Formula	Space group	Functional	Volume [A^3/atom]
CsLiZnS2	I-4m2	hybrid DFT (HSE06)	23.4